{"compound": "cubic VN (100) contact to cubic Cs2TeCl6 (100)", "method": "r2SCAN+rVV10 with HSE06 band edges", "remark": "this method failed a lab check: a barrier's change between two metals on one substrate", "n-type barrier height [eV]": 0.603, "p-type barrier height [eV]": 2.59}
{"compound": "Li3RuO4", "space_group": "P2/c, No. 13", "system": "temp. 300 K", "method": "r²SCAN", "lattice thermal conductivity along the a axis [W/(m K)]": 3.4, "b-axis lattice thermal conductivity [W/(m K)]": 3.4, "phonon thermal conductivity parallel to c [W/(m K)]": 4.1}
{"compound": "Sc5HfPd6", "space_group": "Immm, No. 71", "method": "r²SCAN", "reflectivity for light of wavelength 450 nm [%]": 20, "reflectivity for light of wavelength 550 nm [%]": 39, "reflectivity for light of wavelength 633 nm [%]": 58, "reflectivity for light of wavelength 650 nm [%]": 61}
{"compound": "DyYO3", "space_group": "C2, No. 5", "method": "DD-r2SCANH", "remark": "4f levels left out", "theoretical bandgap [eV]": 6.73}
{"compound": "LaAuO2", "space_group": "P63/mmc, No. 194", "method": "derived from HSE06, and from the study of doping limits (r2SCAN, against HSE06's band edges)", "energy span from the hole-doping limit to the electron-doping limit [eV]": 2.10}
{"compound": "Fe2Ge", "space_group": "P-62m, No. 189", "method": "HSE06", "theoretical bandgap [eV]": 0.00}
{"compound": "ecandrewsite (ZnTiO3)", "method": "r²SCAN", "vibrational free energy at 50 K [meV/atom]": 67, "vibrational free energy at 100 K [meV/atom]": 66, "vibrational free energy at 200 K [meV/atom]": 58, "vibrational free energy at 298 K [meV/atom]": 43, "vibrational free energy at 600 K [meV/atom]": -40, "vibrational free energy at 1000 K [meV/atom]": -205}
{"compound": "BaPb2IF5", "space_group": "P4/nmm, No. 129", "method": "r2SCAN shifted to the HSE06 gap", "long-wavelength refractive index": 1.98, "ε∞": 3.92, "refractive index at a wavelength of 589 nm": 2.05, "static electronic birefringence": 0.055, "birefringence at a wavelength of 589 nm": 0.072, "Abbe's number": 20}
{"compound": "TaNiCu2", "space_group": "Pmmn, No. 59", "method": "r²SCAN", "unscreened Drude plasma energy [eV]": 4.02, "smallest principal value of unscreened ħω_p [eV]": 2.54, "lowest plasmon energy ħω_pl [eV]": 16.00, "solar absorptance αs (opaque) [%]": 44, "luminous transmittance T_lum for a 10 nm thin film [%]": 19, "spectral extent of optical hyperbolicity [eV]": 0.00}
{"compound": "CrRu3Ga2", "space_group": "P4/mmm", "method": "r²SCAN", "mean atoms-in-molecules (AIM) charge on Cr [e]": 0.90, "mean atoms-in-molecules (AIM) charge on Ru [e]": -0.65, "mean atoms-in-molecules (AIM) charge on Ga [e]": 0.53}
{"compound": "olivine-type Mg2SnS4", "method": "HSE06", "theoretical direct band gap [eV]": 3.24, "theoretical Eg (with SOC) [eV]": 3.22, "expt.": "band gap 2.05 eV (orthorhombic, approximate)"}
{"compound": "Gd2Cu2O2TeS", "space_group": "P4mm, No. 99", "method": "r²SCAN", "absolute value of the nuclear quadrupole coupling constant of sulfur [MHz]": 5.37, "highest pure quadrupole resonance frequency of sulfur [MHz]": 2.68}
{"compound": "Ag2NiCr2Se6", "space_group": "C2/m, No. 12", "method": "r²SCAN", "remark": "without LO-TO splitting", "top zone-centre optical mode [cm^-1]": 282}
{"compound": "Ti2PtGe2", "space_group": "C2/m, No. 12", "method": "r²SCAN", "average interband dielectric loss factor ε″ over the 800–2500 nm band": 38}
{"compound": "hexagonal BaBr2", "system": "uniaxially strained by +3% along [1-100]", "method": "QSGW", "theoretical bandgap [eV]": 6.56}
{"compound": "BaZnGe", "space_group": "P63/mmc, No. 194", "method": "r2SCAN + SOC", "remark": "The undoped crystal's own electrons and holes change the coefficient by 10 μV/K or more up to 10²¹ per cm³ at 300 K, up to 10²¹ at 600 K and up to 10²¹ at 900 K, and the second set's often at heavier doping and lower temperature too. Those values, of which some even have their sign reversed, hang on the overlap, and on giving electrons and holes the same relaxation time. r2SCAN can close a real gap. HSE06 gives these bands no gap", "intrinsic S at room temperature (DOS scattering model) [μV/K]": 7, "intrinsic S at T = 600 K (DOS scattering model) [μV/K]": 9, "intrinsic S at T = 900 K (DOS scattering model) [μV/K]": 12}
{"compound": "TiMo7", "space_group": "R-3m, No. 166", "system": "neutral missing Ti atom (v_Ti), 32-atom simulation cell", "method": "BEEF-vdW", "DOS within ~0.4 eV of EF [states/eV per atom]": 0.693}
{"compound": "NbPd2Sn", "space_group": "Fm-3m, No. 225", "method": "MACE-MPA-0 (machine-learned potential)", "softest optical mode frequency at q = 0 (negative if unstable) [cm^-1]": 102.6}
{"compound": "CsEuS2", "space_group": "R-3m, No. 166", "method": "r2SCAN+rVV10", "reflectivity for light of wavelength 450 nm [%]": 16, "reflectivity for light of wavelength 550 nm [%]": 13, "reflectivity for light of wavelength 633 nm [%]": 13, "reflectivity for light of wavelength 650 nm [%]": 13}
{"compound": "C6H14ClNO6", "space_group": "P21, No. 4", "method": "r2SCAN+rVV10", "elastic constant C44 [GPa]": 8.1, "elastic constant C55 [GPa]": 10.2, "elastic constant C66 [GPa]": 4.8, "elastic constant C15 [GPa]": -0.5, "elastic constant C25 [GPa]": 1.7, "elastic constant C35 [GPa]": 2.0}
{"compound": "Mg2SeTe", "space_group": "P4/mmm, No. 123", "method": "WC", "remark": "doubtful", "hole effective mass (harmonic mean over directions) [m0]": 0.315}
{"compound": "Sc11Ni4Al9", "space_group": "Cmmm, No. 65", "method": "r²SCAN", "unscreened Drude plasma energy [eV]": 2.74, "smallest principal value of unscreened ħω_p [eV]": 1.51, "lowest plasmon energy ħω_pl [eV]": 14.51, "plasmonic figure of merit −ε′/ε″ at 633 nm": 0.02, "solar absorptance αs (opaque) [%]": 43, "luminous transmittance T_lum for a 10 nm thin film [%]": 23}
{"compound": "C2/m Ga2O3(100) on F-43m ZnTe(100)", "method": "r2SCAN+rVV10 with HSE06 band edges", "valence band offset Ev(Ga2O3) − Ev(ZnTe) [eV]": -3.43, "conduction band offset Ec(Ga2O3) − Ec(ZnTe) [eV]": -1.29}
{"compound": "CeOI", "space_group": "P4/nmm, No. 129", "method": "r2SCAN+rVV10", "average atomic basin volume of cerium from Bader analysis [Å^3]": 19.3, "average atomic basin volume of oxygen from Bader analysis [Å^3]": 13.0, "average atomic basin volume of iodine from Bader analysis [Å^3]": 44.6}
{"compound": "Ti2CS", "space_group": "P63/mmc", "method": "HSE06+D3", "incompressibility [GPa]": 220, "expt.": "bulk modulus 191 GPa (powder, 298 K, high-pressure XRD)"}
{"compound": "FeGa12", "space_group": "Im-3", "method": "r²SCAN", "ΔHf [eV per atom]": 0.08}
{"compound": "SrCu2O2", "space_group": "I41/amd, No. 141", "system": "Co incorporated on the Cu sublattice (Co_Cu)", "method": "r2SCAN with HSE06 band edges", "unpaired-electron count n_unp at a net charge of +1": 3, "unpaired-electron count n_unp at a net charge of 0": 2, "unpaired-electron count n_unp at a net charge of -1": 1}
{"compound": "K6U2Mo4O21", "space_group": "P-1", "method": "r²SCAN", "electron occupation of the 4d subshell per molybdenum atom": 3.4, "occupied Mo 4d band center relative to the valence band maximum [eV]": -3.75, "electron occupation of the 2p subshell per oxygen atom": 4.7, "occupied O 2p band center relative to the valence band maximum [eV]": -2.07}
{"compound": "wolframite-type ScTaO4", "space_group": "P2/c, No. 13", "system": "Te incorporated on the Sc sublattice (Te_Sc), substitution level 1/8", "method": "r²SCAN", "total magnetic moment per cell [μB]": 1, "largest atomic spin magnetic moment [μB]": 0.254}
{"compound": "AsTeSe2", "space_group": "P1, No. 1", "method": "HSE06", "theoretical bandgap [eV]": 1.39}
{"compound": "HfTi2Ni3PdAs4", "space_group": "Pm, No. 6", "method": "HSE06 + SOC", "thermopower S at room temperature (undoped, direction of third-highest electrical conductivity) [μV/K]": -5, "thermopower S at 600 K (undoped, direction of third-highest electrical conductivity) [μV/K]": -24, "thermopower S at 900 K (undoped, direction of third-highest electrical conductivity) [μV/K]": -43}
{"compound": "CdH2SCl2", "space_group": "Cmc21, No. 36", "method": "r2SCAN+rVV10", "main component Vzz of the EFG tensor at S [×10²¹ V/m²]": -13.8, "asymmetry parameter η of the S EFG tensor": 0.89, "absolute value of the nuclear quadrupole coupling constant of sulfur [MHz]": 23.1, "highest pure quadrupole resonance frequency of sulfur [MHz]": 13.0, "main component Vzz of the EFG tensor at Cl [×10²¹ V/m²]": -8.12, "asymmetry parameter η of the Cl EFG tensor": 0.30}